{"compound": "rhombohedral ScNbNi2Sn2", "space_group": "No. 160", "system": "300 K", "method": "r²SCAN", "κ_L along a in a single 100 nm grain [W/m·K]": 7.2, "κ_L ∥ b (within one 100 nm grain) [W/m·K]": 7.2, "intragrain lattice thermal conductivity along c for a grain size of 100 nm [W/m·K]": 6.0}